First-principles data

Calculations on a nanosheet of GeSSe with PBE+D3(BJ) yield a formation energy per atom of -0.15 eV atom⁻¹. Calculations on thorium monotelluride (Fm-3m) with DFT (r2SCAN) yield a formation energy per atom of -1.17 eV atom⁻¹. Calculations on HfZrNbN3 (P21/m) with DFT (LDA) (remark: doubtful: it includes the strain energy of another functional's geometry) yield a formation energy per atom of -1.92 eV atom⁻¹. With DFT (r2SCAN), we obtain for CuN6U3 (P21/m) a formation energy per atom of -1.23 eV atom⁻¹.